DFT results

Calculations on the (11-20) surface of aluminum niobium carbide AlNbC2 (R-3m) (6.2 Å film) with WC yield a vacuum work function of 4.2 eV. With r²SCAN+rVV10, we obtain for the (20-1) surface of Sc5SiTe5 (C2/m) (Sc3SiTe2 termination above Sc) a vacuum work function of 3.9 eV.